Computed values

Ti2Ru3Ge (No. 65) | r2SCAN | unit cell volume (Z = 2): 168.5 Å³
cubic KNbO3 | rSCAN | unit cell volume (5 atoms): 65.23 Å³
SrAl2S4 (No. 82) | r²SCAN+rVV10 | volume of the conventional unit cell: 333.3 Å³ | number of formula units Z: 2 | volume per atom: 23.81 Å³
Al5Zn (No. 51) | r²SCAN-L | volume of the conventional unit cell (12 atoms): 188.2 Å³ | volume per atom: 15.68 Å³
TaW3S5Te3 (No. 156) | SCAN+rVV10 | unit cell volume (Z = 1): 249.5 Å³ | volume per atom: 20.80 Å³
RbAg3F6 (Cmmm) | r2SCAN | cell volume: 336.1 Å³ | number of formula units Z: 2
Tl2O (No. 166) | PET-OMATPES (a learned potential that was trained on r²SCAN), at its own relaxed structure and not DFT's | conventional cell volume (hexagonal axes, 18 atoms): 427.5 Å³
CaCu2Si2N (No. 69) | HSE06 | volume of the unit cell: 357.0 Å³ | number of formula units Z: 4